Computed values

r²SCAN run on LaPt4Ge12 [Im-3, #204] finished: energy above hull (E_hull) = 10 meV per atom, cohesive energy per atom = 4.72 eV/atom, electronic DOS g(EF) = 0.59 per eV per atom, bare linear specific-heat coefficient γb = 23.6 mJ/(mol K²), volumetric mass density = 9.16 g cm⁻³, SOC-corrected formation energy = -0.411 eV/atom [experimental value: Sommerfeld coefficient 76 mJ/(mol K²) (filled skutterudite, specific heat)]
PBEsol+DMFT run on Hf2SnV2Se10 [P-3m1, #164] finished: Sommerfeld coefficient γ = 86.51 mJ/(mol K²)
r²SCAN run on RhPd5In6 [Cmmm, #65] finished: energy above hull (E_hull) = 15 meV per atom, cohesive energy per atom = 3.91 eV/atom, electronic DOS g(EF) = 0.36 per eV per atom, bare linear specific-heat coefficient γb = 10.1 mJ/(mol K²), volumetric mass density = 10.61 g cm⁻³
r²SCAN run on Ba2Pt4Zn3In [P-4m2, #115] finished: energy above hull (E_hull) = 48 meV per atom, cohesive energy per atom = 4.07 eV/atom, electronic DOS g(EF) = 0.40 per eV per atom, bare linear specific-heat coefficient γb = 9.3 mJ/(mol K²), volumetric mass density = 10.57 g cm⁻³, SOC-corrected formation energy = -0.680 eV/atom
PET-MAD, harmonic, on a structure that the potential relaxed and DFT didn't run on Hf3WN6 [Ibca, #73] finished: ω_upper/ω_lower of the lowest phonon gap (MLIP, 1 if none) = 1.1, zero-point energy from a machine-learned potential = 70.1 meV per atom, MLIP vibrational entropy S_vib at 298 K = 198 J/(mol K)
PBEsol+DMFT run on Hf3CrAl2C2 [P3m1, #156] finished: Sommerfeld coefficient γ = 14.424 mJ/(mol K²)
r²SCAN run on aluminum arsenate (AlAsO4) [I-4, #82] finished: molar heat capacity at constant volume at 50 K = 18.0 J/(mol K), molar heat capacity at constant volume at 100 K = 41.4 J/(mol K), molar heat capacity at constant volume at 200 K = 76.8 J/(mol K), molar heat capacity at constant volume at 298 K = 99.6 J/(mol K), molar heat capacity at constant volume at 600 K = 130.8 J/(mol K), molar heat capacity at constant volume at 1000 K = 142.2 J/(mol K)
PBEsol+DMFT run on RuCu4Au4 [I4/mmm] finished: Sommerfeld coefficient γ = 24.948 mJ/(mol K²)
r²SCAN run on CrNi15Sn4 [P4/mmm] finished: energy above hull (E_hull) = 18 meV per atom, cohesive energy per atom = 4.41 eV/atom, electronic DOS g(EF) = 0.57 per eV per atom, bare linear specific-heat coefficient γb = 27.0 mJ/(mol K²), volumetric mass density = 9.56 g cm⁻³, SOC-corrected formation energy = -0.089 eV/atom
r²SCAN run on Sc2Cr2Si2C [C2/m, #12] finished: energy above hull (E_hull) = 0.0 meV per atom, cohesive energy per atom = 5.11 eV/atom, electronic DOS g(EF) = 0.50 per eV per atom, bare linear specific-heat coefficient γb = 8.33 mJ/(mol K²), volumetric mass density = 4.29 g cm⁻³
PBEsol+DMFT run on D022 niobium trialuminide (NbAl3) [I4/mmm, #139], -0.5% uniaxial strain along [100] finished: Sommerfeld coefficient γ = 1.628 mJ/(mol K²)
r2SCAN+rVV10 run on Ba2VSe4 [P21/m, #11] finished: molar heat capacity at constant volume at 50 K = 86.8 J/(mol K), molar heat capacity at constant volume at 100 K = 131.6 J/(mol K), molar heat capacity at constant volume at 200 K = 158.2 J/(mol K), molar heat capacity at constant volume at 298 K = 166.6 J/(mol K), molar heat capacity at constant volume at 600 K = 172.2 J/(mol K), molar heat capacity at constant volume at 1000 K = 173.6 J/(mol K)